Simulation summary

When Ag2CdGeSe3S (Cm) is calculated with DFT-LDA (remark: doubtful: it includes the strain energy of another functional's geometry), the excess enthalpy over a mechanical mixture of I-42m Ag2CdGeS4 and I-42m Ag2CdGeSe4 is 1.619 meV/atom.